Simulation summary

Within r2SCAN meta-GGA, WPt5 [Cmmm] is found to have a volume of the unit cell of 183.8 Å³ and a number of formula units Z of 2.

Within r2SCAN+D4, SrCa3O4 [P-43m] is found to have a volume of the unit cell (8 atoms) of 148.2 Å³.

Within r2SCAN meta-GGA, GaTiTaO6 [Pna21] is found to have a volume of the unit cell (Z = 4) of 378.0 Å³.

Within DFT-LDA, Ga3P3Te4Se2 [P-1] is found to have a volume of the unit cell of 266.8 Å³, a number of atoms in the cell of 12 and a volume per atom of 22.24 Å³.